Compound; Symmetry; System; Method; Result
ClH₃Pu₂; P3̄m1; -; r²SCAN; "color coordinate L* 62; a* value -2; CIELAB yellow-blue coordinate b* 14; C* (CIELAB color) 14"
C₇H₁₁ClN₂OS; C2; -; HSE06; "calculated minimum vertical gap between the valence and conduction bands 5.06 eV; calculated band gap including spin-orbit coupling 5.01 eV"
Ca2BiVO6; Cmc21; La on Ca's site; HSE06; "(+1/0) thermodynamic transition level above the valence band edge 2.84 eV; (+1/0) thermodynamic transition level below the conduction band edge 1.36 eV"
Ti3Ni4Zn; R-3m; (01-12) surface, ending in half a plane of Ni over Ni and 2 Ti and, on the other side, ending in half a plane of Ni over TiZn; r²SCAN; "average surface energy 2.17 J/m^2; mean direction-averaged surface stress (tensile positive) 2.2 N/m"
Na2RaSiO4; I-42m; -; r²SCAN; net magnetic moment μ 0.00 μB/atom
Ga₂NiV; P4/mmm; -; r²SCAN; "ratio of absorption cross-section to particle volume for a small sphere suspended in water at wavelengths of 400 to 700 nm 13 μm²/μm³; ratio of absorption cross-section to particle volume for a small sphere suspended in water at wavelengths of 700 to 1350 nm 3.5 μm²/μm³"
Co₃Ge₅Tb₂; Ibam; -; r²SCAN; formation energy -0.55 eV per atom
BeNaP; P6̄m2; -; HSE06; calculated band-gap energy 1.30 eV